keutschite (Cu$_{2}$AgAsS$_{4}$), Si$_{\mathrm{As}}$, in the growth that favours it most; r2SCAN with HSE06 band edges; defect formation energy at the valence band maximum (q = 0): 0.65 eV; defect formation energy at the valence band maximum (q = -1): 0.69 eV
Rb2Pd3Se4 (Fddd), Pd on Rb's site, in the growth that favours it most; r2SCAN+rVV10 with HSE06 band edges; defect formation energy at the valence band maximum (q = 0): 1.57 eV; defect formation energy at the valence band maximum (q = -1): 2.28 eV
HfV2O7 (Pa-3), N on O's site, site 4b at 0.5 0.5 0.5, in the growth that favours it most; r2SCAN with HSE06 band edges; defect formation energy at the valence band maximum (q = +1): 2.47 eV; defect formation energy at the valence band maximum (q = 0): 3.89 eV; defect formation energy at the valence band maximum (q = -1): 5.76 eV
B-Ta$_{2}$O$_{5}$, H$_{\mathrm{i}}$, in the growth that favours it most; r2SCAN with HSE06 band edges; defect formation energy at the valence band maximum (q = +1): -2.47 eV; defect formation energy at the valence band maximum (q = -1): 6.15 eV
M'-type TaYO$_{4}$, Tb$_{\mathrm{Y}}$, in the growth that favours it most; r2SCAN with HSE06 band edges; defect formation energy at the valence band maximum (q = 0): 0.05 eV
Sr2MgTeO6 (C2/m), Te on Mg's site, in the growth that favours it most; r2SCAN with HSE06 band edges (remark: further charges may be stable); defect formation energy at the valence band maximum (q = +4): -6.21 eV; defect formation energy at the valence band maximum (q = +3): -4.04 eV; defect formation energy at the valence band maximum (q = +2): -2.50 eV
La$_{5}$O$_{2}$NS$_{4}$ (C2/m, no. 12), Va$_{\mathrm{La}}$, site 4i at 0.27 0 0.21, in the growth that favours it most; r2SCAN with HSE06 band edges (remark: further charges may be stable); defect formation energy at the valence band maximum (q = +1): 5.52 eV; defect formation energy at the valence band maximum (q = -1): 6.36 eV; defect formation energy at the valence band maximum (q = -3): 7.35 eV
Al$_{2}$C$_{3}$N$_{6}$ (R-3c, no. 167), Va$_{\mathrm{N}}$, in equilibrium with the phases into which the crystal would decompose; r2SCAN with HSE06 band edges (remark: further charges may be stable); defect formation energy at the valence band maximum (q = +1): -0.11 eV; defect formation energy at the valence band maximum (q = 0): 3.08 eV
ZnErCsSe$_{3}$ (Cmcm, no. 63), Er$_{\mathrm{Zn}}$, in the growth that favours it most; r2SCAN+rVV10 with HSE06 band edges (remark: further charges may be stable); defect formation energy at the valence band maximum (q = +1): -0.04 eV; defect formation energy at the valence band maximum (q = -1): 5.47 eV
Ba2ZnGe2O7 (P-421m), F on O's site, site 8f at 0.08 0.18 0.81, in the growth that favours it most; r2SCAN with HSE06 band edges; defect formation energy at the valence band maximum (q = +1): -2.02 eV; defect formation energy at the valence band maximum (q = 0): 1.76 eV; defect formation energy at the valence band maximum (q = -1): 4.86 eV
Bi6Ti3TeO18 (P1), Pb on Bi's site, site 1a at 0 0 0, in the growth that favours it most; r2SCAN with HSE06 band edges (remark: further charges may be stable); defect formation energy at the valence band maximum (q = -1): 2.23 eV
ZnBaF$_{4}$ (Cmc2$_{1}$, no. 36), O$_{\mathrm{F}}$, site 4a at 0 0.47 0.36, in the growth that favours it most; r2SCAN with HSE06 band edges; defect formation energy at the valence band maximum (q = +1): 0.55 eV; defect formation energy at the valence band maximum (q = 0): 1.95 eV; defect formation energy at the valence band maximum (q = -1): 4.72 eV
ScLi$_{2}$IO$_{6}$ (R3, no. 146), O$_{\mathrm{i}}$, in equilibrium with the phases into which the crystal would decompose; r2SCAN with HSE06 band edges; defect formation energy at the valence band maximum (q = 0): 2.53 eV; defect formation energy at the valence band maximum (q = -1): 6.39 eV; defect formation energy at the valence band maximum (q = -2): 9.51 eV
4H-AlN (P6$_{3}$mc, no. 186), Si$_{\mathrm{Al}}$, site 2a at 0 0 0, in the growth that favours it most; r2SCAN with HSE06 band edges (remark: further charges may be stable); defect formation energy at the valence band maximum (q = +1): -3.17 eV
ZrHf$_{3}$O$_{8}$ (P1, no. 1), F$_{\mathrm{O}}$, site 1a at 0.34 0.64 0.6, in the growth that favours it most; r2SCAN with HSE06 band edges; defect formation energy at the valence band maximum (q = +1): -4.28 eV; defect formation energy at the valence band maximum (q = 0): 0.79 eV; defect formation energy at the valence band maximum (q = -1): 6.30 eV
CdSiAsP (Cc), P vacancy, in the growth that favours it most; r2SCAN with HSE06 band edges (remark: further charges may be stable); defect formation energy at the valence band maximum (q = -3): 6.95 eV